First-principles data

We ran hybrid DFT (HSE06) on a substitutional Si impurity at the Hf site complexed with a substitutional Ta impurity at the Hf site (Si_Hf–Ta_Hf) in monoclinic HfO₂ (P2₁/c) (remark: some electrons of Si_Hf–Ta_Hf(-3) may be the host's own) and found that its net spin magnetic moment ms at defect charge -3 is 2 μ_B. We ran r²SCAN+rVV10 on BaS(100) deposited on SrTiO₃(100) and found that its interfacial work of separation is 0.666 J/m², its minimum distance across the interface d_min is 2.46 Å and its interfacial dipole is -0.728 eV. When MnFeCo2Ge2 (P21/c) (2 + 2 superlattice) is calculated with DFT (r2SCAN), the net magnetic moment μ is 1.21 μB/atom. We ran DFT (r2SCAN) on Zr6Ru7Ga16 (Fm-3m) and found that its unscreened plasma energy of the conduction electrons is 2.35 eV, its lowest plasmon energy ħω_pl is 17.91 eV, its localized surface plasmon resonance quality factor −ε1/ε2 at 633 nm is 0.22, its opaque-surface solar absorptance α_sol is 40 %, its luminous transmittance T_lum for a 10 nm thin film is 29 % and its mean imaginary part of the interband dielectric function from 800 to 2500 nm is 56.